DFT results

Compound	Symmetry	Method	net spin moment [Bohr magnetons per atom]
Mg2ScCr3O8	C2	r²SCAN	0.0